Simulation summary

trigonal Tc$_{5}$Mo$_{2}$Ge$_{2}$ (P3m1) by r²SCAN -> net magnetic moment 0.00 μB/formula unit
NASICON-type Zr$_{2}$Na$_{4}$Ge$_{3}$O$_{12}$ by HSE06 -> net magnetic moment 0.00 μB/formula unit